DFT results

Within r2SCAN, MoNiRu (P2₁/m, monoclinic) is found to have a bulk modulus K of 279 GPa. Within r2SCAN, BiC₂Hf₄In (P6̄m2, hexagonal) is found to have a bulk modulus K of 137 GPa.